- Fr<sub>2</sub>CuTaS<sub>4</sub> (Fddd): r2SCAN+rVV10 absolute value of eQV_zz/h at the sulfur nucleus 6.58 MHz, highest NQR transition frequency for S 3.36 MHz
- In2GaVO6 (P-6m2): DFT (r2SCAN) (remark: the magnetic order is undecided) maximum local magnetic moment 1.47 μB, magnetisation μ<sub>0M</sub> 0.20 T, energy gain of the FM state over the most stable alternative spin configuration 0.0 meV per magnetic atom
- orthorhombic Eu<sub>2</sub>TiO<sub>5</sub>: DFT (r2SCAN) rms displacement u<sub>rms</sub> of O along [100] at T = 298 K 0.086 angstrom, u<sub>rms</sub>(O) along b at 298 K 0.076 angstrom, root mean square atomic displacement (O, ∥ c, 298 K) 0.092 angstrom
- Tl<sub>3</sub>Y<sub>2</sub>PuTe<sub>6</sub> (C2/m): r2SCAN+rVV10 energy above the convex hull 0.0 meV per atom, cohesive energy per atom 4.05 eV/atom, crystallographic density D<sub>x</sub> 7.21 g cm⁻³, formation energy per atom including spin-orbit coupling -1.132 eV/atom
- PtTe<sub>5</sub> (C2/m): hybrid DFT (HSE06) computed VBM–CBM gap 0.00 eV
- Ta<sub>2</sub>Ru<sub>5</sub>SiB<sub>2</sub> (P4/mbm): DFT (r2SCAN) computed VBM–CBM gap 0.00 eV
- Ba2CoRuO6 (C2/m), (110) surface, ending in half a plane of Co over Ba, from the bulk band edges: r2SCAN+U CBM depth below vacuum 3.12 eV
- YCuC (C2/m): DFT (r2SCAN) V<sub>zz</sub> at the Y nucleus -4.97 ×10²¹ V/m², η of the EFG at Y 0.49, V<sub>zz</sub> at the Cu nucleus 1.55 ×10²¹ V/m², η of the EFG at Cu 0.55, absolute value of eQV_zz/h at the copper nucleus 8.26 MHz, highest NQR transition frequency for Cu 4.34 MHz
- Mo2Zn2Al7 (C2/m): DFT (r2SCAN) computed VBM–CBM gap 0.00 eV
- BaCdSbP (I4/mmm): r2SCAN+rVV10 V/N 28.1 Å^3/atom
- TlIn<sub>2</sub>GaCl<sub>4</sub> (P2/m): r2SCAN+rVV10 conduction-band effective mass along b 0.29 m_0, electron effective mass perpendicular to the bc plane 0.36 m_0, electron m* (∥ c) 0.38 m_0
- Sr<sub>2</sub>ZnSn<sub>3</sub> (Cm): DFT (r2SCAN) V<sub>zz</sub> at the Zn nucleus 6.65 ×10²¹ V/m², η of the EFG at Zn 0.19, absolute value of eQV_zz/h at the zinc nucleus 19.6 MHz, highest NQR transition frequency for Zn 5.85 MHz